We ran r²SCAN on Y4CS2 [Cmmm, no. 65] (remark: metallic, and in good metals electrons carry most of the heat) and found that its electronic thermal conductivity by Wiedemann Franz at 300 K is 23 W/(m K), its bulk over shear modulus is 1.50, its longitudinal sound speed is 5.87 km/s, its transverse sound speed is 3.49 km/s, its mean sound speed is 3.86 km/s, its Debye temperature is 406 K and its minimum lattice thermal conductivity is 0.89 W/(m K).

We ran r2SCAN+rVV10 on YB [Cmcm] (remark: metallic, and in good metals electrons carry most of the heat) and found that its electronic thermal conductivity by Wiedemann Franz at 300 K (r2SCAN) is 33 W/(m K), its bulk over shear modulus is 1.39, its longitudinal sound speed is 5.57 km/s, its transverse sound speed is 3.37 km/s, its mean sound speed is 3.73 km/s, its Debye temperature is 421 K and its minimum lattice thermal conductivity is 0.99 W/(m K).

We ran r²SCAN on Cu2Si [Cmcm, no. 63] (remark: metallic, and in good metals electrons carry most of the heat) and found that its electronic thermal conductivity by Wiedemann Franz at 300 K is 68 W/(m K), its bulk over shear modulus is 2.22, its longitudinal sound speed is 5.82 km/s, its transverse sound speed is 3.08 km/s, its mean sound speed is 3.45 km/s, its Debye temperature is 450 K and its minimum lattice thermal conductivity is 1.3 W/(m K).

We ran r²SCAN on TaW3Mo4 [Pmmm] (remark: metallic, and in good metals electrons carry most of the heat) and found that its electronic thermal conductivity by Wiedemann Franz at 300 K is 160 W/(m K), its bulk over shear modulus is 2.11, its longitudinal sound speed is 5.63 km/s, its transverse sound speed is 3.03 km/s, its mean sound speed is 3.39 km/s, its Debye temperature is 400 K and its minimum lattice thermal conductivity is 1.0 W/(m K).

When Fe6CoGe [P4/mmm, no. 123] is calculated with r²SCAN (remark: metallic, and in good metals electrons carry most of the heat), the electronic thermal conductivity by Wiedemann Franz at 300 K (PBEsol) is 67 W/(m K), the bulk over shear modulus is 2.38, the longitudinal sound speed is 5.56 km/s, the transverse sound speed is 2.88 km/s, the mean sound speed is 3.23 km/s, the Debye temperature is 421 K and the minimum lattice thermal conductivity is 1.2 W/(m K).

We ran r²SCAN on MgHfIrZn [F-43m, no. 216] (remark: metallic, and in good metals electrons carry most of the heat) and found that its electronic thermal conductivity by Wiedemann Franz at 300 K is 27 W/(m K), its bulk over shear modulus is 2.64, its longitudinal sound speed is 4.34 km/s, its transverse sound speed is 2.18 km/s, its mean sound speed is 2.44 km/s, its Debye temperature is 286 K and its minimum lattice thermal conductivity is 0.75 W/(m K).